TiRhAg2Al8 (P422); PBEsol; volume of the unit cell 202.6 Å³; number of atoms in the cell 12; volume per atom 16.88 Å³
AlKCs2Cl6 (Fm-3m); r2SCAN0; volume of the conventional unit cell (40 atoms) 1193 Å³; volume per atom 29.82 Å³
CaIrO3-type magnesium metagermanate; LAK; cell volume 185.8 Å³; number of atoms in the cell 20
TbPt2Sn (P63/mmc); r2SCAN; cell volume V 161.6 Å³; number of atoms in the cell 8
Al2Te2BrCl (Cm); r2SCAN+rVV10; conventional cell volume 382.9 Å³; number of formula units Z 2
ordered Cd0.375Mg0.625S0.5Se0.5 (P3m1); MACE-MPA-0 (machine-learned potential); cell volume (16 atoms) 421.0 Å³
δ-titanium hydride (Fm-3m); PET-OMat-S (machine-learned potential); cell volume (Z = 4) 86.84 Å³; volume per atom 7.237 Å³
WAs (Pnma); HSE06; cell volume V 128.4 Å³; number of atoms in the cell 8; volume per atom 16.04 Å³
Ta2Ge (I4/mcm); PET-OMAD-S (machine-learned potential); cell volume 198.0 Å³; number of atoms in the cell 12
LaTlO3 (Pnma); r2SCAN; unit cell volume (Z = 4) 304.0 Å³
AlZrScB2 (P3m1); r2SCAN; unit cell volume (5 atoms) 72.05 Å³
TiSi4C5 (I-4); HSE06; volume of the unit cell (20 atoms) 216.4 Å³